{"compound": "FrMn(HSO4)(SO4)·2H2O", "space_group": "P1", "method": "r2SCAN+U", "electron effective mass at 12° from the normal to the ac plane [mₑ]": 0.48, "m_n* at 12° to the bc-plane normal [mₑ]": 0.49, "electron effective mass at 13° from the c axis [mₑ]": 0.50}
{"compound": "GdCrO3", "space_group": "Pnma", "method": "r2SCAN+U", "effective electron mass in the b direction [mₑ]": 1.3, "electron effective mass along [001] [mₑ]": 1.3, "effective electron mass in the a direction [mₑ]": 1.3}